Simulation summary

compound; space group; functional; result
zirconium(IV) sulfide; Pca21; PBEsol; "unit cell volume 233.1 Å³; number of formula units Z 4"
Sc2RhSb; Fm-3m; r2SCAN; "volume of the conventional unit cell (Z = 4) 311.8 Å³; volume per atom 19.49 Å³"
C8H8O4Zn; P-1; r2SCAN+rVV10; unit cell volume (Z = 2) 391.4 Å³
In3LaAs2; P-3m1; r2SCAN+D3(BJ); unit cell volume (Z = 1) 146.1 Å³